DFT results

| formula | space group | functional | result |
|---|---|---|---|
| Zn2SnGeAs4 | I-4 | DFT (r2SCAN) | elastic constant (C11) 101 GPa; elastic constant (C12) 47.8 GPa; elastic constant (C13) 48.2 GPa; elastic constant (C33) 102 GPa; elastic constant (C44) 51.1 GPa; elastic constant (C66) 50.3 GPa |
| tetragonal Sr₄GeTe₅ | I4 | r2SCAN+rVV10 | elastic constant (C16) -12.4 GPa |